Computed values

crystal & space group & method & C$_v$(50 K) [J/(mol K)] & C$_v$(100 K) [J/(mol K)] & C$_v$(200 K) [J/(mol K)] & C$_v$(298 K) [J/(mol K)] & C$_v$(600 K) [J/(mol K)] & C$_v$(1000 K) [J/(mol K)] \\
\hline
Sr$_2$Ti$_6$O$_{13}$ & C2/m, monoclinic & r2SCAN+U & 61 & 162 & 317 & 401 & 485 & 510 \\